| compound | space group | method | remark | low-frequency dielectric constant |
|---|---|---|---|---|
| Be3HgTe4 | P-43m | GGA-PBEsol | doubtful | 11.5 |